DFT results

Na2Be4B4O11 in P1; vdW-DF-cx; cell volume (Z = 8): 1631 Å³
CuV4Te8 in F-43m; PET-OMat-S (machine-learned potential); cell volume: 1315 Å³; number of atoms in the cell: 52
HgNi2Lu2 in Cmmm; r2SCAN; cell volume (10 atoms): 187.9 Å³
La2MnRhO6 in C2/m; r2SCAN; cell volume: 245.0 Å³; number of formula units Z: 2; volume per atom: 12.25 Å³
B3 AlAs; PET-OMat-S+D3(BJ) (machine-learned potential); cell volume: 182.3 Å³; number of atoms in the cell: 8
ZnReO3 in R-3; PBEsol; cell volume (hexagonal axes, 30 atoms): 308.0 Å³; volume per atom: 10.27 Å³
Sr3N2Te in P21/c; r2SCAN; cell volume: 597.4 Å³; number of formula units Z: 4
NpCu3Rb2F12 in C2; r²SCAN+U+rVV10; cell volume (36 atoms): 555.1 Å³
Al3Ga4P3Sb4 in R3m; LDA; cell volume (hexagonal axes): 1025 Å³; number of atoms in the cell: 42
MoNbSi4 in P6_422; r2SCAN; cell volume: 250.4 Å³; number of formula units Z: 3
C13H13N3O3 in P-1; r²SCAN+rVV10; cell volume (64 atoms): 576.6 Å³; volume per atom: 9.010 Å³
YRh2As in Pnma; r²SCAN+rVV10; cell volume (16 atoms): 273.6 Å³
Al2MgSiO6 in P-3m1; PBEsol+D3(BJ); cell volume: 97.24 Å³; number of atoms in the cell: 10
NbAuNa2O4 in P-6m2; MACE-MPA-0 (machine-learned potential); cell volume: 125.4 Å³; number of atoms in the cell: 8; volume per atom: 15.67 Å³
AlIn4N2As3 in Cm; LDA; cell volume: 424.4 Å³; number of atoms in the cell: 20
Ni2Si3 in P-3m1; PET-OMAD-S (machine-learned potential); cell volume (Z = 1): 61.92 Å³; volume per atom: 12.38 Å³
AuMgSc in P-62m; r2SCAN; cell volume: 180.6 Å³; number of formula units Z: 3; volume per atom: 20.07 Å³
GaMnO3 in P6_3/mmc; CHGNet 0.3.0 (machine-learned potential); cell volume (Z = 2): 108.8 Å³; volume per atom: 10.88 Å³
SnNbZr in I4/mmm; r2SCAN; cell volume: 255.3 Å³; number of formula units Z: 4; volume per atom: 21.28 Å³
Cd3Cu5 in Pmm2; PET-MAD-S 1.6 (machine-learned potential); cell volume: 119.9 Å³; number of formula units Z: 1
WNbGeSi3 in Cm; PBEsol; cell volume: 171.5 Å³; number of formula units Z: 2
PbK2ClF6 in Fm-3m; r2SCAN; cell volume: 852.6 Å³; number of atoms in the cell: 40
In5SbPAs3 in P1; PBEsol; cell volume: 288.5 Å³; number of atoms in the cell: 10
PdNi2Co in Cmmm; PBE; cell volume (Z = 2): 97.26 Å³
NbGaO4 in I-4; PBEsol+U; cell volume (12 atoms): 300.1 Å³
Pt2Ru2GeSi3 in Pm; SevenNet-0 (machine-learned potential); cell volume (8 atoms): 119.6 Å³
Ca2PbO4 in Pbam; MACE-MPA-0 (machine-learned potential); cell volume: 200.3 Å³; number of formula units Z: 2
Ca2OPo in P4/nmm; HSE06; cell volume (Z = 2): 191.4 Å³
InBiCs2I6 in C2/m; r2SCAN; cell volume (20 atoms): 988.4 Å³; volume per atom: 49.42 Å³
AgNiC4N4 in Cmcm; r²SCAN+D3(BJ); cell volume: 639.5 Å³; number of atoms in the cell: 40; volume per atom: 15.99 Å³
Pr2O2CN2 in P-3m1; r2SCAN; cell volume: 113.3 Å³; number of formula units Z: 1
In3SiTe2 in P-3m1; r2SCAN; cell volume (6 atoms): 162.5 Å³; volume per atom: 27.08 Å³